Simulation summary

Within r2SCAN+rVV10, Rb4Cd3SnCl12 [Im-3m] is found to have a 4p-projected electron count per Rb site in the occupied bands of 6.0, a band center ε_4p − E_VBM of occupied Rb states of -10.68 eV, a 4d-projected electron count per Cd site in the occupied bands of 10, a band center ε_4d − E_VBM of occupied Cd states of -8.29 eV, a 5s-projected electron count per Sn site in the occupied bands of 1.9 and a band center ε_5s − E_VBM of occupied Sn states of -4.84 eV.
Cu3Cr8SnS16 [R3m] was studied in r²SCAN, where its 3d-projected electron count per Cu site in the occupied bands equals 9.6, its Cu 3d-band center vs. E_F (occupied states) equals -1.98 eV, its 3d-projected electron count per Cr site in the occupied bands equals 4.7, its Cr 3d-band center vs. E_F (occupied states) equals -2.46 eV, its 5s-projected electron count per Sn site in the occupied bands equals 1.2 and its Sn 5s-band center vs. E_F (occupied states) equals -9.47 eV.
Mn2AlO4 [Pnma] was studied in r2SCAN+U, where its 3d-projected electron count per Mn site in the occupied bands equals 5.0, its band center ε_3d − E_VBM of occupied Mn states equals -3.30 eV, its 3p-projected electron count per Al site in the occupied bands equals 0.7, its band center ε_3p − E_VBM of occupied Al states equals -5.11 eV, its 2p-projected electron count per O site in the occupied bands equals 5.2 and its band center ε_2p − E_VBM of occupied O states equals -4.11 eV.
La4Zn2Ga [R-3m] was studied in r²SCAN, where its 4s-projected electron count per Ga site in the occupied bands equals 1.3, its Ga 4s-band center vs. E_F (occupied states) equals -5.84 eV, its 4p-projected electron count per Ga site in the occupied bands equals 2.1 and its Ga 4p-band center vs. E_F (occupied states) equals -1.40 eV.